Q: What does r²SCAN+U shifted to the HSE06 gap give for monoclinic CaCrF5 (space group C2/c, no. 15)?
A: The onset of direct absorption at 1 per μm is 6.87 eV, the theoretical onset above band gap is 1.69 eV, the onset of direct absorption at 10 per μm is 8.53 eV, the direct absorption at 589 nm is 0.00 per μm and the efficiency of an ideal solar cell 0.5 μm thick by direct absorption is 0.0 %.

Q: What does HSE06 + spin-orbit coupling give for electrons in Y3CuGeS7 (space group P63)?
A: The Seebeck coefficient at 300 K (doping 1e+18 per cm³) is -543 μV/K, the Seebeck coefficient at 300 K (doping 1e+19 per cm³) is -348 μV/K, the Seebeck coefficient at 300 K (doping 1e+20 per cm³) is -182 μV/K and the Seebeck coefficient at 300 K (doping 1e+21 per cm³) is -79 μV/K.